Compound	Space group	Case	Functional	Long-wave refractive index by independent particles on HSE06's bands	Long-wave birefringence by independent particles on HSE06's bands
double perovskite Sr2AlTaO6	Fm-3m	wavelength: 589	HSE06 with independent particles, at long wavelengths	1.95	0.000